Calculated properties

formula & method & remark & electron injection barrier [eV] & hole injection barrier [eV] \\
\hline
Pt2Si3(0001)/monoclinic Al2O3(100) & r²SCAN+rVV10 with HSE06 band edges & this method failed a lab check: a barrier's change between two metals on one substrate & 2.54 & 4.09 \\